First-principles data

the (010) Ba$_{4}$Cu$_{3}$O$_{8}$ surface (Cmcm) was studied in r2SCAN+U+rVV10, where its γ$_{surf}$ equals 0.5 J m⁻². Within r2SCAN+rVV10, the (21-31) K$_{3}$SbSe$_{4}$ surface (R3c) is found to have a γ$_{surf}$ of 0.3 J m⁻².